formula & symmetry & theory & result \\
\hline
Sr2AlSbSe5 & Cmc21 & r²SCAN+rVV10 & average QTAIM charge of Sr 1.53 e; average QTAIM charge of Al 2.20 e; average QTAIM charge of Sb 1.05 e; average QTAIM charge of Se -1.26 e \\
MnGaIrO6 & C2/c & r²SCAN+U & average QTAIM charge of Mn 1.92 e; average QTAIM charge of Ga 2.02 e; average QTAIM charge of Ir 2.21 e; average QTAIM charge of O -1.03 e \\
CoRhAl2 & P4/mmm & r2SCAN & average QTAIM charge of Co -1.44 e; average QTAIM charge of Rh -2.60 e; average QTAIM charge of Al 2.02 e \\
GdCrS3 & Pnma & r2SCAN & average QTAIM charge of Gd 1.94 e; average QTAIM charge of Cr 1.39 e; average QTAIM charge of S -1.11 e \\
Mg2ScNbO6 & R3 & r2SCAN & average QTAIM charge of Mg 1.76 e; average QTAIM charge of Sc 2.11 e; average QTAIM charge of Nb 2.87 e; average QTAIM charge of O -1.42 e \\
BaSnGe3O9 & P-6c2 & r2SCAN & average QTAIM charge of Ba 1.72 e; average QTAIM charge of Sn 2.67 e; average QTAIM charge of Ge 2.50 e; average QTAIM charge of O -1.32 e \\
Pd3Zn8 & C2/m & r2SCAN & average QTAIM charge of Pd -0.66 e; average QTAIM charge of Zn 0.25 e \\
ZrTiRh2Sb2 & Pm & r2SCAN & average QTAIM charge of Zr 1.66 e; average QTAIM charge of Ti 1.48 e; average QTAIM charge of Rh -1.31 e; average QTAIM charge of Sb -0.25 e \\
GdCu2 & Imma & r2SCAN & average QTAIM charge of Gd 1.44 e; average QTAIM charge of Cu -0.72 e \\
CrP & P-6m2 & r2SCAN & average QTAIM charge of Cr 0.81 e; average QTAIM charge of P -0.81 e \\
Mg3RuGa2 & Immm & r2SCAN & average QTAIM charge of Mg 1.52 e; average QTAIM charge of Ru -1.68 e; average QTAIM charge of Ga -1.44 e \\
NiPt9Zn2 & P4/mmm & r2SCAN & average QTAIM charge of Ni 0.56 e; average QTAIM charge of Pt -0.24 e; average QTAIM charge of Zn 0.81 e \\
Sc6CSe2 & P2_1/c & r2SCAN & average QTAIM charge of Sc 1.00 e; average QTAIM charge of C -2.41 e; average QTAIM charge of Se -1.80 e \\
C9H8Cl3NO2 & P-1 & r²SCAN+rVV10 & average QTAIM charge of C 0.33 e; average QTAIM charge of H 0.19 e; average QTAIM charge of O -1.25 e; average QTAIM charge of N -1.26 e; average QTAIM charge of Cl -0.23 e \\
LaMgAg & P-6m2 & r2SCAN & average QTAIM charge of La 1.00 e; average QTAIM charge of Mg 0.84 e; average QTAIM charge of Ag -1.84 e \\
CsCl-type PuRu & Pm-3m & r2SCAN & average QTAIM charge of Pu 1.01 e; average QTAIM charge of Ru -1.01 e \\
BaCuPdF6 & C2 & r²SCAN+U & average QTAIM charge of Ba 1.77 e; average QTAIM charge of Cu 1.44 e; average QTAIM charge of Pd 1.30 e; average QTAIM charge of F -0.75 e \\
Cu2NiSiO5 & C2/m & r²SCAN+U & average QTAIM charge of Cu 1.20 e; average QTAIM charge of Ni 1.36 e; average QTAIM charge of Si 3.30 e; average QTAIM charge of O -1.41 e \\
CeYH2Cl4 & P-6m2 & r²SCAN+rVV10 & average QTAIM charge of Ce 1.94 e; average QTAIM charge of Y 2.10 e; average QTAIM charge of H -0.60 e; average QTAIM charge of Cl -0.71 e \\
ScZn4Al & C2/m & r2SCAN & average QTAIM charge of Sc 1.45 e; average QTAIM charge of Zn -0.49 e; average QTAIM charge of Al 0.51 e \\
C14H14IN3O3S & P-1 & r²SCAN+rVV10 & average QTAIM charge of C 0.24 e; average QTAIM charge of H 0.08 e; average QTAIM charge of O -1.32 e; average QTAIM charge of N -1.36 e; average QTAIM charge of S 3.15 e; average QTAIM charge of I 0.47 e \\
Ca3Ru2Zn9 & Immm & r2SCAN & average QTAIM charge of Ca 1.37 e; average QTAIM charge of Ru -0.82 e; average QTAIM charge of Zn -0.27 e \\
YPtCuSn2 & I-4m2 & r2SCAN & average QTAIM charge of Y 1.72 e; average QTAIM charge of Pt -1.27 e; average QTAIM charge of Cu -0.14 e; average QTAIM charge of Sn -0.15 e \\
CaPdPtAl5 & Imm2 & r2SCAN & average QTAIM charge of Ca 1.42 e; average QTAIM charge of Pd -3.58 e; average QTAIM charge of Pt -4.24 e; average QTAIM charge of Al 1.28 e \\
SrLa2Au3 & P4/mmm & r2SCAN & average QTAIM charge of Sr 1.35 e; average QTAIM charge of La 1.51 e; average QTAIM charge of Au -1.46 e \\
Mn2RhS4 & C2/m & r2SCAN & average QTAIM charge of Mn 1.27 e; average QTAIM charge of Rh 0.57 e; average QTAIM charge of S -0.78 e \\
Zr2Zn3Ga3 & Pmmm & r2SCAN & average QTAIM charge of Zr 1.29 e; average QTAIM charge of Zn -0.33 e; average QTAIM charge of Ga -0.53 e \\
inverse spinel Mg2TiO4 & Imma & r2SCAN & average QTAIM charge of Mg 1.75 e; average QTAIM charge of Ti 2.34 e; average QTAIM charge of O -1.46 e \\
PtInBi & F-43m & r2SCAN & average QTAIM charge of Pt -1.12 e; average QTAIM charge of In 0.68 e; average QTAIM charge of Bi 0.44 e \\
Cs2VI2Cl4 & Immm & r²SCAN+U+rVV10 & average QTAIM charge of Cs 0.86 e; average QTAIM charge of V 1.81 e; average QTAIM charge of I -0.48 e; average QTAIM charge of Cl -0.64 e \\
HfPd5Au6 & Immm & r2SCAN & average QTAIM charge of Hf 1.98 e; average QTAIM charge of Pd -0.07 e; average QTAIM charge of Au -0.27 e \\
Ba2Cu(PO4)2 & C2/m & r²SCAN+U & average QTAIM charge of Ba 1.68 e; average QTAIM charge of Cu 1.26 e; average QTAIM charge of P 3.85 e; average QTAIM charge of O -1.54 e \\